Calculated properties

Within r2SCAN, Ba3Sr4In4 (Immm) is found to have a net magnetization of 0.008 T and a spin polarization P at the Fermi energy of 30 %.

Within r2SCAN, Fe2Pt8In (C2/m) is found to have a net magnetization of 0.60 T and a spin polarization P at the Fermi energy of -34 %.

Within r2SCAN+rVV10, C16H16Np (P21/c) is found to have a net magnetization of 0.11 T.

U₂CrTl₂S₆ (C2/m) was studied in r2SCAN+rVV10, where its net magnetization equals 0.32 T and its spin polarization P at the Fermi energy equals 100 %.

V₄Gd₃LaO₁₆ (C222) was studied in r2SCAN, where its net magnetization equals 0.24 T.

VCrLi₄O₆ (C2) was studied in r2SCAN+U, where its net magnetization equals 0.35 T.

PuNaRbCl₆ (P3̄1c) was studied in r2SCAN+U, where its net magnetization equals 0.15 T.

Within r2SCAN, CaCrRuP2 (I-4m2) is found to have a net magnetization of 0.39 T and a spin polarization P at the Fermi energy of 21 %.

Co₂Ta₄C (Fd3̄m) was studied in r2SCAN, where its net magnetization equals 0.39 T and its spin polarization P at the Fermi energy equals -16 %.

Within r2SCAN, CoMg₄Y (Pmma) is found to have a net magnetization of 0.081 T and a spin polarization P at the Fermi energy of 26 %.

Within r2SCAN+rVV10, PdCuF₄ (P2₁/c) is found to have a net magnetization of 0.15 T.

MoWMg₂O₆ (P2₁/c) was studied in r2SCAN+U, where its net magnetization equals 0.43 T.

Within r2SCAN+rVV10, BiAgLa₂ (P4/mmm) is found to have a net magnetization of 0.094 T and a spin polarization P at the Fermi energy of 7 %.

Within r2SCAN, Ni₁₂Zr (I4/mmm) is found to have a net magnetization of 0.47 T and a spin polarization P at the Fermi energy of -70 %.

V3Cr13 (Amm2) was studied in r2SCAN, where its net magnetization equals 0.063 T and its spin polarization P at the Fermi energy equals -20 %.

Within r2SCAN, RuMnZr₂ (Fm3̄m) is found to have a net magnetization of 0.37 T and a spin polarization P at the Fermi energy of -38 %.